DFT results

1. tetragonal V$_2$CrZn (#123): r2SCAN states at the Fermi level 0.26 per eV per atom
2. orthorhombic Mn$_2$RhPt$_5$ (#55): r2SCAN states at the Fermi level 0.71 per eV per atom
3. In2Cr2F7 (Cmmm): r2SCAN+U states at the Fermi level 0.15 per eV per atom
4. Gd2Fe12P7 (Pm): r2SCAN states at the Fermi level 0.47 per eV per atom